First-principles data

Sc5RhPt4 intermetallic in No. 123 | DFT (r2SCAN) | plasma frequency ω_p: 6.19 eV | Fermi velocity v_F (rms): 7.06 ×10⁵ m/s | ρ_0 × λ: 9.59 ×10⁻¹⁶ Ω m² | smallest intraband plasma frequency: 5.62 eV | max. plasma freq.: 6.45 eV | ρλ along the most favorable axis: 8.80 ×10⁻¹⁶ Ω m²
Cu3Zn2Al intermetallic in No. 65 | DFT (r2SCAN) | plasma frequency ω_p: 8.21 eV | Fermi velocity v_F (rms): 12.6 ×10⁵ m/s | ρ_0 × λ: 9.56 ×10⁻¹⁶ Ω m² | smallest intraband plasma frequency: 8.01 eV | max. plasma freq.: 8.59 eV | ρλ along the most favorable axis: 8.82 ×10⁻¹⁶ Ω m²
strontium copper silver silicide (SrCuAgSi2) in No. 119 | DFT (r2SCAN) | plasma frequency ω_p: 5.54 eV | Fermi velocity v_F (rms): 8.46 ×10⁵ m/s | ρ_0 × λ: 13.8 ×10⁻¹⁶ Ω m² | smallest intraband plasma frequency: 5.19 eV | max. plasma freq.: 6.19 eV | ρλ along the most favorable axis: 11.1 ×10⁻¹⁶ Ω m²
Ca2MgGa2 intermetallic in No. 12 | DFT (r2SCAN) | plasma frequency ω_p: 3.64 eV | Fermi velocity v_F (rms): 4.41 ×10⁵ m/s | ρ_0 × λ: 17.7 ×10⁻¹⁶ Ω m² | smallest intraband plasma frequency: 3.06 eV | max. plasma freq.: 4.14 eV | ρλ along the most favorable axis: 13.5 ×10⁻¹⁶ Ω m²
SmPd2Ge2 in I4/mmm | DFT (r2SCAN) | plasma frequency ω_p: 5.45 eV | Fermi velocity v_F (rms): 6.82 ×10⁵ m/s | ρ_0 × λ: 11.8 ×10⁻¹⁶ Ω m² | smallest intraband plasma frequency: 4.67 eV | max. plasma freq.: 6.76 eV | ρλ along the most favorable axis: 8.13 ×10⁻¹⁶ Ω m²
iron copper germanide (Fe2CuGe2) in No. 51 | DFT (r2SCAN) | plasma frequency ω_p: 2.19 eV | Fermi velocity v_F (rms): 2.94 ×10⁵ m/s | ρ_0 × λ: 34.0 ×10⁻¹⁶ Ω m² | smallest intraband plasma frequency: 2.06 eV | max. plasma freq.: 2.28 eV | ρλ along the most favorable axis: 31.0 ×10⁻¹⁶ Ω m²
Y3Mg3PdCu2 in P-62m | DFT (r2SCAN) | plasma frequency ω_p: 3.69 eV | Fermi velocity v_F (rms): 3.47 ×10⁵ m/s | ρ_0 × λ: 14.3 ×10⁻¹⁶ Ω m² | smallest intraband plasma frequency: 3.15 eV | max. plasma freq.: 4.58 eV | ρλ along the most favorable axis: 9.03 ×10⁻¹⁶ Ω m²
FeRh4Zn2Ga intermetallic in No. 123 | DFT (r2SCAN) | plasma frequency ω_p: 4.97 eV | Fermi velocity v_F (rms): 6.17 ×10⁵ m/s | ρ_0 × λ: 13.5 ×10⁻¹⁶ Ω m² | smallest intraband plasma frequency: 4.78 eV | max. plasma freq.: 5.06 eV | ρλ along the most favorable axis: 13.2 ×10⁻¹⁶ Ω m²
Ba4Zn3Ga intermetallic in No. 25 | DFT (r2SCAN) | plasma frequency ω_p: 2.39 eV | Fermi velocity v_F (rms): 3.35 ×10⁵ m/s | ρ_0 × λ: 30.7 ×10⁻¹⁶ Ω m² | smallest intraband plasma frequency: 1.15 eV | max. plasma freq.: 3.41 eV | ρλ along the most favorable axis: 16.0 ×10⁻¹⁶ Ω m²
calcium indium antimonide (CaInSb) in No. 63 | r²SCAN+rVV10 | plasma frequency ω_p: 1.08 eV | Fermi velocity v_F (rms): 4.98 ×10⁵ m/s | ρ_0 × λ: 229 ×10⁻¹⁶ Ω m² | smallest intraband plasma frequency: 0.68 eV | max. plasma freq.: 1.55 eV | ρλ along the most favorable axis: 122 ×10⁻¹⁶ Ω m²
LaCuAl2 intermetallic in No. 63 | DFT (r2SCAN) | plasma frequency ω_p: 4.25 eV | Fermi velocity v_F (rms): 4.85 ×10⁵ m/s | ρ_0 × λ: 13.7 ×10⁻¹⁶ Ω m² | smallest intraband plasma frequency: 2.89 eV | max. plasma freq.: 4.87 eV | ρλ along the most favorable axis: 10.4 ×10⁻¹⁶ Ω m²
LaSc2 intermetallic in No. 164 | DFT (r2SCAN) | plasma frequency ω_p: 2.65 eV | Fermi velocity v_F (rms): 2.88 ×10⁵ m/s | ρ_0 × λ: 22.0 ×10⁻¹⁶ Ω m² | smallest intraband plasma frequency: 1.88 eV | max. plasma freq.: 2.96 eV | ρλ along the most favorable axis: 18.7 ×10⁻¹⁶ Ω m²
La2MgRh2 intermetallic in No. 71 | DFT (r2SCAN) | plasma frequency ω_p: 3.67 eV | Fermi velocity v_F (rms): 4.00 ×10⁵ m/s | ρ_0 × λ: 16.0 ×10⁻¹⁶ Ω m² | smallest intraband plasma frequency: 3.55 eV | max. plasma freq.: 3.82 eV | ρλ along the most favorable axis: 13.9 ×10⁻¹⁶ Ω m²
La2NiCu5 in Cmcm | DFT (r2SCAN) | plasma frequency ω_p: 3.36 eV | Fermi velocity v_F (rms): 3.90 ×10⁵ m/s | ρ_0 × λ: 17.9 ×10⁻¹⁶ Ω m² | smallest intraband plasma frequency: 2.18 eV | max. plasma freq.: 3.83 eV | ρλ along the most favorable axis: 13.7 ×10⁻¹⁶ Ω m²
calcium nickel copper arsenide (Ca2Ni3CuAs4) in No. 115 | DFT (r2SCAN) | plasma frequency ω_p: 4.03 eV | Fermi velocity v_F (rms): 5.41 ×10⁵ m/s | ρ_0 × λ: 17.3 ×10⁻¹⁶ Ω m² | smallest intraband plasma frequency: 3.20 eV | max. plasma freq.: 4.38 eV | ρλ along the most favorable axis: 14.5 ×10⁻¹⁶ Ω m²
lanthanum copper germanide (LaCuGe2) in No. 63 | DFT (r2SCAN) | plasma frequency ω_p: 3.47 eV | Fermi velocity v_F (rms): 5.81 ×10⁵ m/s | ρ_0 × λ: 26.3 ×10⁻¹⁶ Ω m² | smallest intraband plasma frequency: 2.60 eV | max. plasma freq.: 3.93 eV | ρλ along the most favorable axis: 22.6 ×10⁻¹⁶ Ω m²